With r2SCAN+rVV10, we obtain for Na2SrGeI6 (R3) an average atomic basin volume of sodium from Bader analysis of 10.0 Å3, an average atomic basin volume of strontium from Bader analysis of 20.6 Å3, an average atomic basin volume of germanium from Bader analysis of 19.7 Å3 and an average atomic basin volume of iodine from Bader analysis of 53.1 Å3.
With r2SCAN+rVV10, we obtain for HgCdTe2 (I-42d) an average atomic basin volume of mercury from Bader analysis of 29.9 Å3, an average atomic basin volume of cadmium from Bader analysis of 24.7 Å3 and an average atomic basin volume of tellurium from Bader analysis of 42.0 Å3.
With DFT (r2SCAN), we obtain for Eu$_{3}$TiO$_{6}$ (Cmc2$_{1}$, #36) an average atomic basin volume of europium from Bader analysis of 16.2 Å3, an average atomic basin volume of titanium from Bader analysis of 8.6 Å3 and an average atomic basin volume of oxygen from Bader analysis of 15.3 Å3.
Calculations on Na$_{2}$LiTaS$_{4}$ (P$\bar{4}$2m, #111) with r2SCAN+rVV10 yield an average atomic basin volume of sodium from Bader analysis of 11.0 Å3, an average atomic basin volume of lithium from Bader analysis of 3.8 Å3, an average atomic basin volume of tantalum from Bader analysis of 14.7 Å3 and an average atomic basin volume of sulfur from Bader analysis of 41.5 Å3.
With DFT (r2SCAN), we obtain for AgAsF$_{6}$ (R$\bar{3}$, #148) an average atomic basin volume of silver from Bader analysis of 20.2 Å3, an average atomic basin volume of arsenic from Bader analysis of 5.1 Å3 and an average atomic basin volume of fluorine from Bader analysis of 14.4 Å3.
Calculations on Rb$_{6}$PoO$_{6}$ (R$\bar{3}$, #148) with DFT (r2SCAN) yield an average atomic basin volume of rubidium from Bader analysis of 26.5 Å3, an average atomic basin volume of polonium from Bader analysis of 12.7 Å3 and an average atomic basin volume of oxygen from Bader analysis of 17.1 Å3.
Calculations on SrY$_{2}$Ir$_{2}$ (I4/mmm, #139) with DFT (r2SCAN) yield an average atomic basin volume of strontium from Bader analysis of 20.8 Å3, an average atomic basin volume of yttrium from Bader analysis of 17.1 Å3 and an average atomic basin volume of iridium from Bader analysis of 36.8 Å3.
With DFT (r2SCAN), we obtain for Ta$_{2}$RhAu (P4/mmm, #123) an average atomic basin volume of tantalum from Bader analysis of 14.3 Å3, an average atomic basin volume of rhodium from Bader analysis of 17.2 Å3 and an average atomic basin volume of gold from Bader analysis of 19.9 Å3.
With DFT (r2SCAN), we obtain for ScHfZr4 (Immm) an average atomic basin volume of scandium from Bader analysis of 12.6 Å3, an average atomic basin volume of hafnium from Bader analysis of 22.7 Å3 and an average atomic basin volume of zirconium from Bader analysis of 25.2 Å3.
Calculations on Mg$_{3}$Pt$_{12}$In (P4/mmm, #123) with DFT (r2SCAN) yield an average atomic basin volume of magnesium from Bader analysis of 4.9 Å3, an average atomic basin volume of platinum from Bader analysis of 18.3 Å3 and an average atomic basin volume of indium from Bader analysis of 12.7 Å3.
Calculations on RhPtZnIn (Pmmm, #47) with DFT (r2SCAN) yield an average atomic basin volume of rhodium from Bader analysis of 17.1 Å3, an average atomic basin volume of platinum from Bader analysis of 19.6 Å3, an average atomic basin volume of zinc from Bader analysis of 11.2 Å3 and an average atomic basin volume of indium from Bader analysis of 13.8 Å3.
Calculations on Ba$_{4}$SiP$_{4}$ (P$\bar{4}$3n, #218) with r2SCAN+rVV10 yield an average atomic basin volume of barium from Bader analysis of 29.0 Å3, an average atomic basin volume of silicon from Bader analysis of 9.6 Å3 and an average atomic basin volume of phosphorus from Bader analysis of 37.5 Å3.
With DFT (r2SCAN), we obtain for Y5As3 (P63/mcm) an average atomic basin volume of yttrium from Bader analysis of 18.3 Å3 and an average atomic basin volume of arsenic from Bader analysis of 31.8 Å3.
Calculations on Sr$_{2}$Ca$_{6}$IrAg (Fm$\bar{3}$m, #225) with DFT (r2SCAN) yield an average atomic basin volume of strontium from Bader analysis of 41.6 Å3, an average atomic basin volume of calcium from Bader analysis of 24.4 Å3, an average atomic basin volume of iridium from Bader analysis of 87.0 Å3 and an average atomic basin volume of silver from Bader analysis of 73.0 Å3.
With DFT (r2SCAN), we obtain for MgFePd$_{4}$Ga$_{2}$ (P4/mmm, #123) an average atomic basin volume of magnesium from Bader analysis of 5.2 Å3, an average atomic basin volume of iron from Bader analysis of 10.8 Å3, an average atomic basin volume of palladium from Bader analysis of 18.5 Å3 and an average atomic basin volume of gallium from Bader analysis of 13.1 Å3.
Calculations on CsAsTe$_{2}$ (P2$_{1}$/c, #14) with r2SCAN+rVV10 yield an average atomic basin volume of cesium from Bader analysis of 38.7 Å3, an average atomic basin volume of arsenic from Bader analysis of 25.3 Å3 and an average atomic basin volume of tellurium from Bader analysis of 44.5 Å3.
With r2SCAN+rVV10, we obtain for SrEuZnTe$_{3}$ (Cmcm, #63) an average atomic basin volume of strontium from Bader analysis of 21.2 Å3, an average atomic basin volume of europium from Bader analysis of 21.3 Å3, an average atomic basin volume of zinc from Bader analysis of 16.7 Å3 and an average atomic basin volume of tellurium from Bader analysis of 45.3 Å3.
With DFT (r2SCAN), we obtain for CsAlF$_{4}$·2H$_{2}$O (C2/c, #15) an average atomic basin volume of cesium from Bader analysis of 34.8 Å3, an average atomic basin volume of aluminum from Bader analysis of 3.1 Å3, an average atomic basin volume of oxygen from Bader analysis of 16.9 Å3, an average atomic basin volume of hydrogen from Bader analysis of 1.4 Å3 and an average atomic basin volume of fluorine from Bader analysis of 15.6 Å3.
Calculations on PrCuIn (P$\bar{6}$2m, #189) with DFT (r2SCAN) yield an average atomic basin volume of praseodymium from Bader analysis of 22.3 Å3, an average atomic basin volume of copper from Bader analysis of 20.5 Å3 and an average atomic basin volume of indium from Bader analysis of 25.7 Å3.
Calculations on SrLa$_{3}$V$_{4}$O$_{16}$ (P$\bar{4}$m2, #115) with DFT (r2SCAN) yield an average atomic basin volume of strontium from Bader analysis of 16.0 Å3, an average atomic basin volume of lanthanum from Bader analysis of 18.0 Å3, an average atomic basin volume of vanadium from Bader analysis of 7.6 Å3 and an average atomic basin volume of oxygen from Bader analysis of 16.8 Å3.
With DFT (r2SCAN), we obtain for PtAu$_{7}$Zn$_{4}$ (P$\bar{1}$, #2) an average atomic basin volume of platinum from Bader analysis of 17.7 Å3, an average atomic basin volume of gold from Bader analysis of 20.3 Å3 and an average atomic basin volume of zinc from Bader analysis of 11.4 Å3.
With DFT (r2SCAN), we obtain for Cs$_{2}$TlMg$_{2}$F$_{7}$ (I4/mmm, #139) an average atomic basin volume of cesium from Bader analysis of 32.0 Å3, an average atomic basin volume of thallium from Bader analysis of 23.9 Å3, an average atomic basin volume of magnesium from Bader analysis of 4.7 Å3 and an average atomic basin volume of fluorine from Bader analysis of 14.1 Å3.
Calculations on La2FeO5 (Pnma) with r2SCAN+U yield an average atomic basin volume of lanthanum from Bader analysis of 18.7 Å3, an average atomic basin volume of iron from Bader analysis of 8.4 Å3 and an average atomic basin volume of oxygen from Bader analysis of 14.9 Å3.
With r2SCAN+rVV10, we obtain for Ba$_{2}$NbS$_{4}$ (I4/mmm, #139) an average atomic basin volume of barium from Bader analysis of 26.7 Å3, an average atomic basin volume of niobium from Bader analysis of 12.2 Å3 and an average atomic basin volume of sulfur from Bader analysis of 29.0 Å3.
With r2SCAN+rVV10, we obtain for MnPdO$_{6}$ (P1, #1) an average atomic basin volume of manganese from Bader analysis of 6.2 Å3, an average atomic basin volume of palladium from Bader analysis of 10.7 Å3 and an average atomic basin volume of oxygen from Bader analysis of 12.5 Å3.
Calculations on La$_{3}$Ag$_{4}$Au$_{2}$ (C2/m, #12) with DFT (r2SCAN) yield an average atomic basin volume of lanthanum from Bader analysis of 22.9 Å3, an average atomic basin volume of silver from Bader analysis of 23.9 Å3 and an average atomic basin volume of gold from Bader analysis of 28.1 Å3.
With r2SCAN+rVV10, we obtain for Na$_{3}$Ba$_{2}$SrAs$_{2}$P (Amm2, #38) an average atomic basin volume of sodium from Bader analysis of 10.4 Å3, an average atomic basin volume of barium from Bader analysis of 30.2 Å3, an average atomic basin volume of strontium from Bader analysis of 22.2 Å3, an average atomic basin volume of arsenic from Bader analysis of 45.9 Å3 and an average atomic basin volume of phosphorus from Bader analysis of 48.6 Å3.
Calculations on C$_{16}$H$_{20}$MnN$_{10}$O$_{4}$S$_{2}$ (P$\bar{1}$, #2) with r2SCAN+rVV10 yield an average atomic basin volume of manganese from Bader analysis of 10.4 Å3, an average atomic basin volume of carbon from Bader analysis of 9.1 Å3, an average atomic basin volume of oxygen from Bader analysis of 17.6 Å3, an average atomic basin volume of nitrogen from Bader analysis of 15.2 Å3, an average atomic basin volume of hydrogen from Bader analysis of 4.4 Å3 and an average atomic basin volume of sulfur from Bader analysis of 32.0 Å3.
Calculations on Fe$_{4}$NiPd$_{3}$ (C2/m, #12) with DFT (r2SCAN) yield an average atomic basin volume of iron from Bader analysis of 11.5 Å3, an average atomic basin volume of nickel from Bader analysis of 11.9 Å3 and an average atomic basin volume of palladium from Bader analysis of 15.7 Å3.
Calculations on La$_{2}$Cu$_{3}$Sn (Fmmm, #69) with DFT (r2SCAN) yield an average atomic basin volume of lanthanum from Bader analysis of 23.6 Å3, an average atomic basin volume of copper from Bader analysis of 20.5 Å3 and an average atomic basin volume of tin from Bader analysis of 31.0 Å3.
Calculations on La2PtCu3Ge4 (P-4m2) with DFT (r2SCAN) yield an average atomic basin volume of lanthanum from Bader analysis of 21.3 Å3, an average atomic basin volume of platinum from Bader analysis of 22.6 Å3, an average atomic basin volume of copper from Bader analysis of 14.8 Å3 and an average atomic basin volume of germanium from Bader analysis of 18.8 Å3.
Calculations on NbWSi (Pnma, #62) with DFT (r2SCAN) yield an average atomic basin volume of niobium from Bader analysis of 14.3 Å3, an average atomic basin volume of tungsten from Bader analysis of 16.9 Å3 and an average atomic basin volume of silicon from Bader analysis of 15.3 Å3.